Calculated properties

Task: estimate the RS-DDH result for AlB7N8 in P3m1, trigonal (biaxial ε∥ = +1%, (0001) plane).
Answer: calculated minimum direct band gap 6.724 eV

Q: What does perturbation theory (r2SCAN) give for ordered Mg0.5Hg0.5Se in Pmn21, orthorhombic (temperature: 600, bands: hse06, carriers: electrons, doping: 19)?
A: The electronic relative permittivity εel provided to AMSET is 6.7.

Task: estimate the r2SCAN+rVV10 result for C6H6CeNO8S in P-1, triclinic.
Answer: splitting between the top valence band and the next same-spin band 0.00 eV and energy separation between the spin-up and spin-down valence-band maxima 2.64 eV

Q: What does r²SCAN give for SrIr2O6(2-1-14) surface in P-31m, trigonal?
A: The surface energy σ is 0.92 J/m2.